Simulation summary

Within r2SCAN+rVV10, Ti5Te8 [C2/m] is found to have a stiffness matrix element C44 of 32.1 GPa, a stiffness matrix element C55 of 39.2 GPa, a stiffness matrix element C66 of 44.3 GPa, a stiffness matrix element C15 of -3.5 GPa, a stiffness matrix element C25 of -8.2 GPa and a stiffness matrix element C35 of 6.0 GPa. Ca3NiGa3Si2 [P-62m] was studied in DFT (r2SCAN), where its stiffness matrix element C11 equals 119 GPa, its stiffness matrix element C12 equals 38.8 GPa, its stiffness matrix element C13 equals 42.9 GPa, its stiffness matrix element C33 equals 142 GPa and its stiffness matrix element C44 equals 65.9 GPa. NdRhSi2 [Cmcm] was studied in DFT (r2SCAN), where its stiffness matrix element C44 equals 55.0 GPa, its stiffness matrix element C55 equals 37.1 GPa and its stiffness matrix element C66 equals 57.8 GPa. Within DFT (r2SCAN), Sc12Mg3Zr [P4/mmm] is found to have a stiffness matrix element C11 of 76.9 GPa, a stiffness matrix element C12 of 41.8 GPa, a stiffness matrix element C13 of 43.1 GPa, a stiffness matrix element C33 of 77.8 GPa, a stiffness matrix element C44 of 47.0 GPa and a stiffness matrix element C66 of 45.2 GPa.